Calculated properties

When Nb₃VN₄ (P6̄m2, no. 187) is calculated with PBEsol, the volume of the conventional unit cell is 79.58 Å³, the number of atoms in the cell is 8 and the volume per atom is 9.947 Å³.
When Ca₂YAg₂Al₇ (R3̄m, no. 166) is calculated with r2SCAN, the unit cell volume (hexagonal axes) is 714.6 Å³ and the number of formula units Z is 3.
We ran r2SCAN+D4 on (HF)₃(NF₃) (P2₁, no. 4) and found that its unit-cell volume is 221.4 Å³, its number of formula units Z is 2 and its volume per atom is 11.07 Å³.
We ran PBEsol on La7O5F11 (C2) and found that its cell volume V (46 atoms) is 686.4 Å³ and its volume per atom is 14.92 Å³.
We ran MACE-MPA-0 (machine-learned potential) on LaScAl₂O₆ (P3̄m1, no. 164) and found that its unit cell volume (10 atoms) is 120.1 Å³ and its volume per atom is 12.01 Å³.
When Ag2Al5 (C2/m) is calculated with PET-OMat-S (machine-learned potential), the unit cell volume is 234.3 Å³ and the number of formula units Z is 2.
We ran r2SCAN on YSc₄ (I4/mmm, no. 139) and found that its volume of the conventional unit cell is 265.9 Å³, its number of formula units Z is 2 and its volume per atom is 26.59 Å³.
We ran LAK on MoFe2Al (I4/mmm) (remark: doubtful: it relaxed to a cell whose proportions differ from the given one's by over 8%) and found that its volume of the unit cell is 111.9 Å³, its number of formula units Z is 2 and its volume per atom is 13.98 Å³.
When Eu3Cu2Se4 (C2/m) is calculated with r2SCAN, the cell volume V (Z = 2) is 444.8 Å³.
We ran PET-OMat-S (machine-learned potential) on Hf₆CrSnPb (P6̄, no. 174) and found that its unit cell volume is 193.3 Å³ and its number of formula units Z is 1.
We ran r2SCAN on Rb₂LiAlF₆ (R3̄m, no. 166) and found that its cell volume V (hexagonal axes, 60 atoms) is 808.8 Å³.
When antipolar orthorhombic zirconia is calculated with r2SCAN+rVV10, the conventional cell volume is 269.3 Å³, the number of atoms in the cell is 24 and the volume per atom is 11.22 Å³.
We ran r2SCAN+rVV10 on Cs3HoS3 (C2/m) and found that its conventional cell volume is 1102 Å³ and its number of formula units Z is 4.
We ran r2SCAN on Mn₂Pd₉In (P4/mmm, no. 123) and found that its conventional cell volume is 182.5 Å³, its number of atoms in the cell is 12 and its volume per atom is 15.21 Å³.
When TiSbTe (Immm, no. 71) is calculated with PET-MAD-S 1.6 (machine-learned potential), the unit cell volume is 282.5 Å³ and the number of formula units Z is 4.
We ran rev-vdW-DF2 on Cs₅H₃F₂ (C2/m, no. 12) and found that its cell volume V (Z = 2) is 600.3 Å³.
We ran r2SCAN+rVV10 on IrIn₁₆Ga₁₅Sb₃₂ (Imm2, no. 44) and found that its unit-cell volume is 4014 Å³ and its number of atoms in the cell is 128.
We ran r2SCAN+U+rVV10 on InCrBr₂F (P4/mmm, no. 123) and found that its volume of the unit cell is 116.7 Å³, its number of atoms in the cell is 5 and its volume per atom is 23.34 Å³.
When AlBAsSb (R3m, no. 160) is calculated with LDA, the cell volume (hexagonal axes) is 225.7 Å³ and the number of atoms in the cell is 12.
When La8As2PNS3 (C2/m) is calculated with PET-OMat-S (machine-learned potential), the unit cell volume (Z = 2) is 837.1 Å³.
We ran PBE on Co₄HfZrGe₄ (Cmmm, no. 65) and found that its unit-cell volume (20 atoms) is 293.8 Å³.
When Sb₄S₂Se₃Te (Pm, no. 6) is calculated with PET-OMAD-S+D3(BJ) (machine-learned potential), the unit-cell volume is 252.4 Å³ and the number of formula units Z is 1.
When Ag3TaSSe3 (R3m) is calculated with rev-vdW-DF2, the cell volume (hexagonal axes) is 708.0 Å³ and the number of formula units Z is 3.
When WTeO₆ (R32, no. 155) is calculated with r2SCAN, the unit cell volume (hexagonal axes) is 582.2 Å³ and the number of formula units Z is 6.
When LaBr2 (P-3m1) is calculated with r2SCAN+rVV10, the cell volume (9 atoms) is 300.9 Å³.
When (H₃O)ReO₄ (P1̄, no. 2) is calculated with r2SCAN+rVV10, the cell volume V (18 atoms) is 200.0 Å³.
We ran PET-OMat-S (machine-learned potential) on Sn₂GeSeTe₂ (P3m1, no. 156) and found that its volume of the conventional unit cell is 180.2 Å³ and its number of formula units Z is 1.
When Ga₆NPAs₄ (Pm, no. 6) is calculated with LDA, the unit cell volume (12 atoms) is 235.6 Å³.
We ran PBEsol on Zn₂SSe (P3m1, no. 156) and found that its cell volume V is 249.0 Å³ and its number of formula units Z is 3.
When CZTS (I4̄, no. 82) is calculated with r2SCAN, the unit-cell volume is 317.3 Å³ and the number of atoms in the cell is 16.
When titanium monoselenide (Pnma, no. 62) is calculated with PBE, the cell volume V is 140.9 Å³, the number of atoms in the cell is 8 and the volume per atom is 17.61 Å³.
We ran r2SCAN on BaNiTeO₆ (P312, no. 149) and found that its unit-cell volume is 129.0 Å³ and its number of formula units Z is 1.